## cubic S₂Ti (Fd3̄m, no. 227)
PET-OMAD-S (machine-learned potential) results
volume of the unit cell: 885.8 Å³
number of atoms in the cell: 48
volume per atom: 18.45 Å³

## Cd₆SSe₅ (R3, no. 146)
r²SCAN results
cell volume V (hexagonal axes, 36 atoms): 1017 Å³